{"formula": "La₅Si₃O", "sg": "I4/mcm", "xc": "r²SCAN", "Bader partial charge averaged over La sites [e]": 1.35, "Bader partial charge averaged over Si sites [e]": -1.79, "Bader partial charge averaged over O sites [e]": -1.39}
{"formula": "Lu5Mg24", "sg": "I-43m", "xc": "r²SCAN", "Bader partial charge averaged over Lu sites [e]": 0.70}
{"formula": "LaCoCu", "sg": "P2₁/c", "xc": "r²SCAN", "Bader partial charge averaged over La sites [e]": 1.25, "Bader partial charge averaged over Co sites [e]": -0.64, "Bader partial charge averaged over Cu sites [e]": -0.62}
{"formula": "SrAl₂Sn₂", "sg": "P3̄m1", "xc": "r²SCAN", "Bader partial charge averaged over Sr sites [e]": 1.39, "Bader partial charge averaged over Al sites [e]": 1.29, "Bader partial charge averaged over Sn sites [e]": -1.98}
{"formula": "Hf₃TiN", "sg": "Pm3̄m", "xc": "r²SCAN", "Bader partial charge averaged over Hf sites [e]": 0.60, "Bader partial charge averaged over Ti sites [e]": 0.34, "Bader partial charge averaged over N sites [e]": -2.15}
{"formula": "V2W3Al", "sg": "C2/m", "xc": "r²SCAN", "Bader partial charge averaged over V sites [e]": 0.55, "Bader partial charge averaged over W sites [e]": -0.64, "Bader partial charge averaged over Al sites [e]": 0.83}
{"formula": "K2Mg5Sn3", "sg": "I4/mmm", "xc": "r²SCAN", "Bader partial charge averaged over K sites [e]": 0.74, "Bader partial charge averaged over Mg sites [e]": 1.43, "Bader partial charge averaged over Sn sites [e]": -2.88}
{"formula": "Y₂MnF₈", "sg": "C2/m", "xc": "r2SCAN+U", "Bader partial charge averaged over Y sites [e]": 2.42, "Bader partial charge averaged over Mn sites [e]": 1.69, "Bader partial charge averaged over F sites [e]": -0.82}